First-principles data

Crystal & Symmetry & System & Method & r2SCAN electron SBH in contact with GaN(10$\bar{1}$0) using band edges from HSE06 [eV] & Schottky barrier height for holes φ$_{Bp}$ at the GaN(10$\bar{1}$0) contact, calculated with r2SCAN and HSE06 band-edge positions [eV] \\
\hline
CaN$_3$Ta$_4$ & R$\bar{3}$m & partner: GaN(10-10) & r²SCAN with HSE06's edges & 0.94 & 2.26 \\